DFT results

formula & space group & system & functional & Debye temperature ΘD from the average sound velocity [K] & lab value \\
\hline
IrCu & P4/mmm & - & DFT (r2SCAN) & 312.4 & - \\
4H-germanium & - & P63/mmc starting geometry & DFT-PBEsol & 340.6 & Ge (diamond, Fd-3m): Debye temperature = 374 K (300 K) \\
4H-ZnS & P63mc & started as P63mc & PET-OMAD-S (machine-learned potential) & 354.4 & ZnS (phase not stated): Debye temperature = 315 K \\
PdAuCu6 & Fm-3m & - & EAM (force field) & 225.3 & - \\
MoTaW2 & P4/mmm & - & DFT-PBE & 353.7 & - \\
hexagonal tantalum diboride & - & - & DFT-PBEsol & 655.5 & Debye temperature = 452 K (calorimetric, low-temperature heat capacity) \\
NiCu2Hg & P4/mmm & - & DFT (LDA) & 316.4 & - \\
GeSi5 & C2/m & - & DFT-PBE & 551.2 & - \\
WIr2Cu & P4/mmm & - & DFT-PBEsol & 376.6 & - \\
TaNbC2 & P-4m2 & - & DFT-PBEsol & 404.5 & - \\
niobium diphosphide (NbP2) & C2/m & - & DFT-PBEsol & 590.5 & - \\
Sr2SeS & P4/mmm & - & PET-OMAD-S+D3(BJ) (machine-learned potential) & 295.2 & - \\
In2PSb & R-3m & - & DFT-PBEsol & 212.5 & - \\
Au & Fm-3m & - & BLYP & 81.06 & Debye temperature = 165 K (fcc) \\
In4P3Sb & I-42m & - & DFT-PBEsol & 260.9 & - \\
SnGeSi4 & I-4m2 & - & DFT-PBEsol & 428.9 & - \\
Ir2RhPt & I4/mmm & - & DFT-PBEsol & 410.8 & - \\
hcp Hf & P63/mmc & - & DFT-PBE & 243.3 & Debye temperature = 252 K (99.96% purity) \\
GaBAs2 & R3m & - & DFT-PBEsol & 437.4 & - \\
TiAgCuAl & P4mm & - & DFT-PBEsol & 372.9 & - \\
In2AlAs3 & I-4m2 & - & DFT-PBEsol & 272.9 & - \\
magnesium arsenide (Mg3As2) & C2/m & - & PET-OMAD-S (machine-learned potential) & 317.8 & - \\
TiH2 & I4/mmm & on the lattice of HfH2 & DFT (LDA) & 561.9 & - \\